Calculations on Co$_4$GeSi$_3$ (space group R3) with GFN1-xTB (tight binding) yield a conventional cell volume (hexagonal axes) of 278.1 Å³ and a number of formula units Z of 3.